At the hybrid DFT (HSE06) level, MnIn2F8 [C2/m] shows a calculated VBM–CBM gap of 3.21 eV. According to DFT (PBEsol), TaW2CN2 [Cm, monoclinic] has a bulk modulus B of 393 GPa. According to DFT (r2SCAN), alpha-Sn2P2O7 [P21/c, monoclinic] has a calculated smallest direct gap of 3.88 eV and a calculated band gap including spin-orbit coupling of 3.79 eV. According to DFT (r2SCAN), LaScRh [P4/nmm] has a wavelength of the dip in R(λ) of 660 nm and a reflectance at the local minimum of the reflection spectrum of 44 %. At the DFT (r2SCAN) level, Zn8TeSe7 [F-43m] shows a bulk modulus B of 63 GPa. At the DFT (r2SCAN) level, SrGeIrO6 [P-31c] (remark: without LO-TO splitting) shows an ω_max(Γ) of 732 cm^-1. At the DFT (r2SCAN) level, Ru2Ir [C2/m, monoclinic] shows a ρλ product along the least favorable axis of 6.93 ×10⁻¹⁶ Ω m². According to DFT (r2SCAN), Li2NpMoO6 [R3, rhombohedral] has a CBM effective mass of 3.10 m_e. At the DFT (r2SCAN) level, Ba3Pt4Zn7 [C2/m, monoclinic] shows an unscreened free-carrier plasma energy ħω_p of 3.22 eV, a lowest of the three principal unscreened plasma energies of 2.11 eV, a lowest plasmon energy of 10.42 eV, a quasi-static Q_LSPR (−ε1/ε2) at 633 nm of 0.22, a fraction of incident sunlight absorbed by an opaque specimen of 42 % and a luminous transmittance of a 10 nm thick film of 32 %. According to DFT (r2SCAN), suanite (Mg2B2O5) has a calculated VBM–CBM gap of 6.07 eV. At the DFT (r2SCAN) level, Sc4Au2ZnGa [R-3m, rhombohedral] shows an enthalpy of formation of -0.69 eV per atom. At the DFT (r2SCAN) level, GdHf2N3 [P-3m1] shows a theoretical density of 12.19 g cm⁻³, a formation energy with respect to competing phases of 12 meV/atom, an atomization energy per atom of 7.08 eV per atom and a Fermi-level density of states of 0.25 per eV per atom. According to r²SCAN+SOC, Zr3Te [Pm-3m, cubic] has an enthalpy of formation of -0.38 eV per atom. According to DFT (r2SCAN), SrLaMg2Ni [P4/mmm, tetragonal] has a principal component of the electric field gradient at the nickel site of 15.3 ×10²¹ V/m², an EFG asymmetry (Ni) of 0.00, a magnitude of CQ(Ni) of 59.9 MHz and a highest zero-field quadrupole resonance frequency of the Ni nuclei of 30.0 MHz. According to DFT (r2SCAN), Ta5CrFe4 [P4/mmm, tetragonal] has an absorptive part ε2 of the interband dielectric function averaged from 800 to 2500 nm of 34. At the DFT (r2SCAN) level, Fe2CrAl [P4mm, tetragonal] shows a principal component of the electric field gradient at the iron site of -2.07 ×10²¹ V/m², an EFG asymmetry (Fe) of 0.00, a principal component of the electric field gradient at the chromium site of -4.45 ×10²¹ V/m², an EFG asymmetry (Cr) of 0.00, a magnitude of CQ(Cr) of 16.2 MHz and a highest zero-field quadrupole resonance frequency of the Cr nuclei of 8.08 MHz.